Simulation summary

CsAs2Te in P21/m was studied in r2SCAN+rVV10, where its electron occupation of the 5p subshell per cesium atom equals 6.0, its band center ε_5p − E_VBM of occupied Cs states equals -8.37 eV, its electron occupation of the 4s subshell per arsenic atom equals 1.7, its band center ε_4s − E_VBM of occupied As states equals -10.49 eV, its electron occupation of the 4p subshell per arsenic atom equals 3.3 and its band center ε_4p − E_VBM of occupied As states equals -3.23 eV. B2CoN2RhY2 in P-4m2 was studied in r²SCAN, where its B0 equals 206 GPa. Hf7O16Sn in P1 was studied in r²SCAN, where its density ρ equals 9.72 g/cm^3, its decomposition energy (negative if stable) equals 21 meV per atom and its E_coh per atom equals 7.42 eV atom⁻¹. CaFe4P12 in Im-3 was studied in r²SCAN, where its mean Bader atomic volume of calcium equals 11.9 Å3, its mean Bader atomic volume of iron equals 10.1 Å3 and its mean Bader atomic volume of phosphorus equals 15.3 Å3. TiNi14Sb in P4/mmm was studied in r2SCAN+SOC, where its Ti orbital moment for magnetization along the c axis equals -0.005 μB and its orbital moment per Ti atom (M ∥ a) equals -0.005 μB. Hg2IrO6Rb2 in P-1 was studied in r²SCAN, where its main component Vzz of the EFG tensor at Rb equals -6.74 ×10²¹ V/m², its quadrupole asymmetry parameter for rubidium equals 0.56, its magnitude of the Rb quadrupole coupling constant equals 21.7 MHz and its highest ν_NQR(Rb) equals 11.4 MHz. Within r²SCAN, Ce3Pt3Sb4 in I-43d is found to have a formation energy of -1.18 eV atom⁻¹. Within r2SCAN+rVV10, AgLaSeTe in P2_1/c is found to have a main component Vzz of the EFG tensor at Ag of 3.75 ×10²¹ V/m², a quadrupole asymmetry parameter for silver of 0.66, a main component Vzz of the EFG tensor at La of -6.51 ×10²¹ V/m², a quadrupole asymmetry parameter for lanthanum of 0.76, a magnitude of the La quadrupole coupling constant of 32.4 MHz and a highest ν_NQR(La) of 6.51 MHz. Within r2SCAN with HSE06 band edges, a missing calcium atom in titanite-type AlCaFO4Si (defect formation energy minimized over growth conditions) is found to have a defect formation energy ΔHD,q (q = -1, EF = EV) of 4.93 eV and a defect formation energy ΔHD,q (q = -2, EF = EV) of 7.57 eV. urusovite (AlAsCuO5) was studied in r²SCAN, where its slope of Eg versus pressure equals -5.0 meV/GPa, its calculated volume deformation potential of the band gap aV equals 0.36 eV, its calculated derivative of the smallest direct gap with respect to ln V equals 0.25 eV, its relative change in magnetic moment per unit volumetric strain, (dM/M)/(dV/V) equals -0.04 and its K equals 72.2 GPa. CrGe2La6Se14 in P1 was studied in r2SCAN+rVV10, where its conduction-band effective mass equals 2.30 m0. Within r²SCAN, a (111) slab of Ga3Sc5 in C2/m is found to have a work function of 3.24 eV. Br6HoInPb in P-31c was studied in r2SCAN+rVV10, where its mh* (ab plane) equals 1.1 m0 and its hole effective mass along the c axis equals 15 m0. CsH3Sr in Pm-3m (+2% strain along the [001] axis, no transverse cell relaxation) was studied in PBEsol, where its strain energy equals 1.121 meV per atom and its axial stress under uniaxial loading (tensile positive) equals 0.890 GPa. BeH4Mg in I4_1/amd was studied in r2SCAN+SOC, where its spin splitting of the valence band equals 0.00 meV, its spin-splitting coefficient αVB equals 0.00 eV Å, its spin splitting of the conduction band equals 0.00 meV and its spin-splitting coefficient α for conduction electrons equals 0.00 eV Å. GaIn2Pt2 in Immm was studied in r²SCAN, where its second-order elastic constant C11 equals 237 GPa, its second-order elastic constant C12 equals 100 GPa, its second-order elastic constant C13 equals 84.8 GPa, its second-order elastic constant C22 equals 304 GPa, its second-order elastic constant C23 equals 59.9 GPa and its second-order elastic constant C33 equals 177 GPa. Cmcm Al2TiO5(010) on Cmcm Sr2Ta2O7(010) was studied in r2SCAN+rVV10 with HSE06 band edges, where its valence band offset ΔEv (positive if lower in Sr2Ta2O7) equals -2.38 eV and its conduction band offset ΔEc (positive if lower in Sr2Ta2O7) equals -2.02 eV. La2O2(O2) in C2/m (at 300 K) was studied in r²SCAN, where its thermal-conductivity-weighted median phonon group velocity equals 2.7 km s⁻¹. Within r²SCAN, Bi3Br2O4Rb in Amm2 is found to have an energy above hull (E_hull) of 19 meV per atom, an E_coh per atom of 3.58 eV atom⁻¹, a density ρ of 7.11 g/cm^3 and a formation energy E_f calculated with spin–orbit coupling (SOC) of -1.288 eV atom⁻¹. Within r2SCAN+rVV10, Br6MgPa in C2/m is found to have a magnetic polarization J of 0.046 T. Within r2SCAN+D4, GeSSe in P2_1/c is found to have a density ρ of 3.89 g/cm^3 and a decomposition energy (negative if stable) of 6 meV per atom. When GeSSe (α) is measured, the density is 4 g/cm³. Within r²SCAN, Ag4F7Rh in F-43m (remark: signs depend on the cell's orientation) is found to have a second-harmonic generation coefficient d14 of -2.57 pm/V. Mg2S3TeZn2 in Cmmm was studied in HSE06, where its frequency of the lowest Γ-point optical mode (negative values denote imaginary frequencies) equals -118.3 1/cm. Cu7Ni5 in Cmmm was studied in r²SCAN, where its ρλ product along the least favorable axis equals 10.0 ×10⁻¹⁶ Ω m² and its current spin polarization equals 71 %. Within r2SCAN+rVV10, Ti3AlC2(0001) grown on InGaN2(100) [wurtzite (11-20)] is found to have a shortest film–substrate distance of 1.95 Å and an interfacial dipole shift of 1.18 eV. Ca2Ge2OSc2 in I4/mmm was studied in r²SCAN, where its small-sphere absorption in water over the 400–700 nm range equals 14 μm²/μm³ and its small-sphere absorption in water over the 700–1350 nm range equals 4.9 μm²/μm³. ScVRu2 in Fm-3m was studied in r²SCAN, where its Im ε_inter at ħω = 3 eV equals 26 and its Im ε_inter at ħω = 5 eV equals 13. Within PBEsol, Sc3Zr4Tc16Al in P3m1 is found to have a B0 of 222 GPa. dicalcium stannate in Imma was studied in GW (G0W0 from r2SCAN), where its calculated electronic band gap equals 4.41 eV. As measured, Ca2SnO4 (Pbam) has a band gap of 5.05 eV. B2BaIr2 in Fddd was studied in r²SCAN, where its total DOS at the Fermi energy calculated with SOC equals 0.23 per eV per atom. AgF6Ni2 in P-1 was studied in r2SCAN+U shifted to the HSE06 gap, where its n(0) equals 1.73, its ε_inf equals 2.98, its refractive index at 589 nm equals 1.93, its birefringence in the long-wavelength limit equals 0.210, its birefringence at a wavelength of 589 nm equals 0.418 and its energy at which direct absorption first reaches 1 per micrometre equals 2.10 eV. Within r²SCAN, K3O8RbRu2 in P-3m1 is found to have a net spin moment of 0.00 μB/atom.